Computed values

Q: What does r²SCAN+rVV10 give for IZO glass (In:Zn = 79:21) (remark: a learned potential made the glass)?
A: The vibrational contribution to the entropy at 300 K is 2.72 k_B per atom and the zero-point vibrational energy is 59.0 meV atom⁻¹.

Task: estimate the PBEsol+DMFT result for MoAl [Pmma].
Answer: Sommerfeld coefficient γ 2.912 mJ/(mol K²)

Q: What does r²SCAN+rVV10 give for tetragonal LaAuBi$_{2}$ [P4/nmm]?
A: The E$_{hull}$ is 54 meV atom⁻¹, the cohesive energy (E$_{coh}$) is 4.02 eV per atom, the electronic density of states at the Fermi level N(E$_{F}$) is 0.37 per eV per atom, the γ$_{bare}$ is 3.52 mJ/(mol K²), the crystallographic density D$_{x}$ is 11.32 g cm⁻³ and the formation energy with SOC is -0.721 eV per atom.

Q: What does r2SCAN meta-GGA give for orthorhombic Sc$_{5}$Bi$_{2}$As$_{2}$ [Cmce]?
A: The E$_{hull}$ is 59 meV atom⁻¹, the cohesive energy (E$_{coh}$) is 4.45 eV per atom, the electronic density of states at the Fermi level N(E$_{F}$) is 0.60 per eV per atom, the γ$_{bare}$ is 12.69 mJ/(mol K²), the crystallographic density D$_{x}$ is 6.42 g cm⁻³ and the formation energy with SOC is -1.053 eV per atom.

Q: What does PBEsol+DMFT give for the (11-20) surface of PtNi3 [R-3m] (3.9 Å film)?
A: The Sommerfeld coefficient γ is 108.80 mJ/(mol K²).

Task: estimate the PBEsol+DMFT result for FeCo2PtB2 [Fmm2].
Answer: Sommerfeld coefficient γ 86.22 mJ/(mol K²)

Task: estimate the r2SCAN meta-GGA result for orthorhombic CaPd$_{2}$SbH [Cmcm].
Answer: E$_{hull}$ 7 meV atom⁻¹, cohesive energy (E$_{coh}$) 3.74 eV per atom, electronic density of states at the Fermi level N(E$_{F}$) 0.29 per eV per atom, γ$_{bare}$ 3.40 mJ/(mol K²), crystallographic density D$_{x}$ 7.13 g cm⁻³ and formation energy with SOC -0.705 eV per atom

Q: What does r2SCAN meta-GGA give for hexagonal CaCrGe$_{3}$ [P6$_{3}$/mmc]?
A: The E$_{hull}$ is 10 meV atom⁻¹, the cohesive energy (E$_{coh}$) is 3.77 eV per atom, the electronic density of states at the Fermi level N(E$_{F}$) is 0.07 per eV per atom, the γ$_{bare}$ is 0.80 mJ/(mol K²) and the crystallographic density D$_{x}$ is 5.46 g cm⁻³.